First-principles data

Within r2SCAN, CaAgF4 (space group I4/mcm) is found to have a total magnetic moment per formula unit of 0.00 Bohr magnetons. Within LDA (VWN), CsMnSb (space group P4/nmm) is found to have a total spin moment of 0.00 μB per formula unit. RbLi2Br3 (space group Cc) was studied in r2SCAN+rVV10, where its magnetic moment per formula unit equals 0.00 μB. CsAg2Sb2 (space group P4/mmm) was studied in r2SCAN, where its net moment equals 0.00 μB/formula unit. Zn4(ClO4)(NO3)7 (space group P3) was studied in r2SCAN+rVV10, where its net magnetic moment equals 0.00 μB per formula unit. Ca3Mn2Si3O12 (space group I41/a) was studied in r2SCAN+U, where its total spin moment equals 0.00 μB per formula unit. Within HSE06, Mg2GeSiN4 (space group Pc) is found to have a net magnetic moment of 0.00 μB/formula unit. Within LDA, MnGaGe (space group P4/nmm) (remark: other calculations of this phase find no net moment) is found to have a total spin moment per formula unit of 2.24 μB. K2HgGeS4 (space group I-42m) was studied in HSEsol, where its total spin moment equals 0.00 μB/formula unit. RhPb (space group P-62m) was studied in r2SCAN, where its magnetic moment equals 0.00 μB/formula unit. Within r2SCAN+rVV10, K2RhCl6 (space group Fm-3m) is found to have a net magnetic moment of 1.00 μB per formula unit. Within PBEsol, Pu4BiN3 (space group Pm-3m) (remark: another spin order may be lower) is found to have a magnetic moment of 19.95 μB/formula unit.